Computed values

Compound  Symmetry  Method  Result
Pt5Au  P4/mmm  DFT-r2SCAN  energy above the convex hull 26 meV/atom; atomisation energy per atom 5.28 eV/atom; N(E_F) 1.23 per eV per atom; bare Sommerfeld coefficient 17.40 mJ/(mol K²); mass per unit volume 20.72 g/cm3
HfZrCoCu  F-43m  DFT-r2SCAN  energy above the convex hull 72 meV/atom; atomisation energy per atom 5.38 eV/atom; N(E_F) 0.60 per eV per atom; bare Sommerfeld coefficient 5.60 mJ/(mol K²); mass per unit volume 9.78 g/cm3; formation energy per atom including spin-orbit coupling -0.220 eV/atom
Cu5Al2Si  Pbam  DFT-r2SCAN  energy above the convex hull 77 meV/atom; atomisation energy per atom 4.03 eV/atom; N(E_F) 0.28 per eV per atom; bare Sommerfeld coefficient 5.28 mJ/(mol K²); mass per unit volume 6.74 g/cm3
Ni4ZnSb  C2/m  DFT-r2SCAN  energy above the convex hull 112 meV/atom; atomisation energy per atom 3.83 eV/atom; N(E_F) 0.62 per eV per atom; bare Sommerfeld coefficient 8.76 mJ/(mol K²); mass per unit volume 9.44 g/cm3; formation energy per atom including spin-orbit coupling -0.055 eV/atom
BaRhIrSn2  P4/nmm  DFT-r2SCAN  energy above the convex hull 3 meV/atom; atomisation energy per atom 4.80 eV/atom; N(E_F) 0.70 per eV per atom; bare Sommerfeld coefficient 8.20 mJ/(mol K²); mass per unit volume 9.54 g/cm3; formation energy per atom including spin-orbit coupling -0.570 eV/atom
Ti6WCo5  Immm  DFT-r2SCAN  energy above the convex hull 34 meV/atom; atomisation energy per atom 5.29 eV/atom; N(E_F) 0.50 per eV per atom; bare Sommerfeld coefficient 14.0 mJ/(mol K²); mass per unit volume 7.70 g/cm3; formation energy per atom including spin-orbit coupling -0.311 eV/atom
ScZr2ZnN  P4/mmm  DFT-r2SCAN  energy above the convex hull 63 meV/atom; atomisation energy per atom 5.32 eV/atom; N(E_F) 0.44 per eV per atom; bare Sommerfeld coefficient 5.15 mJ/(mol K²); mass per unit volume 5.94 g/cm3
RhPtCuGa  F-43m  DFT-r2SCAN  energy above the convex hull 0.0 meV/atom; atomisation energy per atom 4.96 eV/atom; N(E_F) 0.33 per eV per atom; bare Sommerfeld coefficient 3.08 mJ/(mol K²); mass per unit volume 13.32 g/cm3; formation energy per atom including spin-orbit coupling -0.480 eV/atom
Sc3Pd2Ga4  C2/m  DFT-r2SCAN  energy above the convex hull 29 meV/atom; atomisation energy per atom 4.33 eV/atom; N(E_F) 0.32 per eV per atom; bare Sommerfeld coefficient 6.84 mJ/(mol K²); mass per unit volume 6.67 g/cm3
Ba6Te3SCl2  C2/m  r2SCAN+rVV10  energy above the convex hull 31 meV/atom; atomisation energy per atom 4.41 eV/atom; N(E_F) 0.37 per eV per atom; bare Sommerfeld coefficient 10.6 mJ/(mol K²); mass per unit volume 4.89 g/cm3; formation energy per atom including spin-orbit coupling -2.192 eV/atom
Sc5ZnGa4  P4/mmm  DFT-r2SCAN  energy above the convex hull 45 meV/atom; atomisation energy per atom 3.89 eV/atom; N(E_F) 0.47 per eV per atom; bare Sommerfeld coefficient 11.2 mJ/(mol K²); mass per unit volume 5.09 g/cm3
HfZrMoRh  P4mm  DFT-r2SCAN  energy above the convex hull 37 meV/atom; atomisation energy per atom 6.28 eV/atom; N(E_F) 0.81 per eV per atom; bare Sommerfeld coefficient 7.64 mJ/(mol K²); mass per unit volume 10.9 g/cm3; formation energy per atom including spin-orbit coupling -0.501 eV/atom
Ti4CoNi  P4/mmm  DFT-r2SCAN  energy above the convex hull 9 meV/atom; atomisation energy per atom 4.95 eV/atom; N(E_F) 0.73 per eV per atom; bare Sommerfeld coefficient 10.26 mJ/(mol K²); mass per unit volume 5.93 g/cm3
Zr11Fe4Zn9  Cmmm  DFT-r2SCAN  energy above the convex hull 62 meV/atom; atomisation energy per atom 4.17 eV/atom; N(E_F) 0.50 per eV per atom; bare Sommerfeld coefficient 28.1 mJ/(mol K²); mass per unit volume 7.13 g/cm3
CrNiRh2  Pmmm  DFT-r2SCAN  energy above the convex hull 63 meV/atom; atomisation energy per atom 4.81 eV/atom; N(E_F) 1.13 per eV per atom; bare Sommerfeld coefficient 10.64 mJ/(mol K²); mass per unit volume 10.27 g/cm3
FeNi2Zn  I4/mmm  DFT-r2SCAN  energy above the convex hull 13 meV/atom; atomisation energy per atom 4.03 eV/atom; N(E_F) 0.29 per eV per atom; bare Sommerfeld coefficient 2.76 mJ/(mol K²); mass per unit volume 8.65 g/cm3
InTaS2  P-6m2  DFT-r2SCAN  energy above the convex hull 0.0 meV/atom; atomisation energy per atom 5.07 eV/atom; N(E_F) 0.34 per eV per atom; bare Sommerfeld coefficient 3.20 mJ/(mol K²); mass per unit volume 7.14 g/cm3; formation energy per atom including spin-orbit coupling -1.004 eV/atom
Ba6RhPd3  P21/c  DFT-r2SCAN  energy above the convex hull 52 meV/atom; atomisation energy per atom 3.39 eV/atom; N(E_F) 0.60 per eV per atom; bare Sommerfeld coefficient 14.2 mJ/(mol K²); mass per unit volume 5.60 g/cm3
La6P3TeS2  C2/m  r2SCAN+rVV10  energy above the convex hull 29 meV/atom; atomisation energy per atom 5.80 eV/atom; N(E_F) 0.39 per eV per atom; bare Sommerfeld coefficient 10.9 mJ/(mol K²); mass per unit volume 5.55 g/cm3; formation energy per atom including spin-orbit coupling -2.075 eV/atom
Sc4TaCo5  P4/mmm  DFT-r2SCAN  energy above the convex hull 16 meV/atom; atomisation energy per atom 5.06 eV/atom; N(E_F) 0.40 per eV per atom; bare Sommerfeld coefficient 9.5 mJ/(mol K²); mass per unit volume 7.09 g/cm3; formation energy per atom including spin-orbit coupling -0.293 eV/atom
Sr3TaP4  Pnma  r2SCAN+rVV10  energy above the convex hull 99 meV/atom; atomisation energy per atom 4.65 eV/atom; N(E_F) 0.09 per eV per atom; bare Sommerfeld coefficient 1.68 mJ/(mol K²); mass per unit volume 4.58 g/cm3; formation energy per atom including spin-orbit coupling -1.106 eV/atom
Fe6AlGe  P-6m2  DFT-r2SCAN  energy above the convex hull 49 meV/atom; atomisation energy per atom 4.52 eV/atom; N(E_F) 0.51 per eV per atom; bare Sommerfeld coefficient 9.60 mJ/(mol K²); mass per unit volume 7.39 g/cm3
MgAg4Ga4  C2/m  DFT-r2SCAN  energy above the convex hull 76 meV/atom; atomisation energy per atom 2.71 eV/atom; N(E_F) 0.33 per eV per atom; bare Sommerfeld coefficient 7.11 mJ/(mol K²); mass per unit volume 7.61 g/cm3
Cr2CoB2  Cmmm  DFT-r2SCAN  energy above the convex hull 39 meV/atom; atomisation energy per atom 5.12 eV/atom; N(E_F) 0.43 per eV per atom; bare Sommerfeld coefficient 5.10 mJ/(mol K²); mass per unit volume 6.77 g/cm3
W5N6  P63/mcm  DFT-r2SCAN  energy above the convex hull 10 meV/atom; atomisation energy per atom 6.74 eV/atom; N(E_F) 0.07 per eV per atom; bare Sommerfeld coefficient 1.8 mJ/(mol K²); mass per unit volume 14.41 g/cm3; formation energy per atom including spin-orbit coupling -0.482 eV/atom
Ni2Pt6Au  C2/m  DFT-r2SCAN  energy above the convex hull 55 meV/atom; atomisation energy per atom 5.24 eV/atom; N(E_F) 0.64 per eV per atom; bare Sommerfeld coefficient 13.50 mJ/(mol K²); mass per unit volume 18.49 g/cm3; formation energy per atom including spin-orbit coupling -0.028 eV/atom
Li3Au  Fm-3m  DFT-r2SCAN  energy above the convex hull 0.0 meV/atom; atomisation energy per atom 2.43 eV/atom; N(E_F) 0.30 per eV per atom; bare Sommerfeld coefficient 2.84 mJ/(mol K²); mass per unit volume 5.91 g/cm3; formation energy per atom including spin-orbit coupling -0.397 eV/atom
Zr4RhCd  P4/mmm  DFT-r2SCAN  energy above the convex hull 0.0 meV/atom; atomisation energy per atom 5.24 eV/atom; N(E_F) 0.69 per eV per atom; bare Sommerfeld coefficient 9.72 mJ/(mol K²); mass per unit volume 7.66 g/cm3
Ti4ZnAlN2  P-6m2  DFT-r2SCAN  energy above the convex hull 15 meV/atom; atomisation energy per atom 5.39 eV/atom; N(E_F) 0.38 per eV per atom; bare Sommerfeld coefficient 7.04 mJ/(mol K²); mass per unit volume 4.97 g/cm3
HfTiAu6  Pmm2  DFT-r2SCAN  energy above the convex hull 26 meV/atom; atomisation energy per atom 4.38 eV/atom; N(E_F) 0.40 per eV per atom; bare Sommerfeld coefficient 7.44 mJ/(mol K²); mass per unit volume 16.74 g/cm3; formation energy per atom including spin-orbit coupling -0.458 eV/atom
Sc6PdZn5  Cmmm  DFT-r2SCAN  energy above the convex hull 0.0 meV/atom; atomisation energy per atom 3.46 eV/atom; N(E_F) 0.67 per eV per atom; bare Sommerfeld coefficient 19.1 mJ/(mol K²); mass per unit volume 5.30 g/cm3
YCu2Zn3  P6/mmm  DFT-r2SCAN  energy above the convex hull 0.0 meV/atom; atomisation energy per atom 3.06 eV/atom; N(E_F) 0.44 per eV per atom; bare Sommerfeld coefficient 6.30 mJ/(mol K²); mass per unit volume 7.29 g/cm3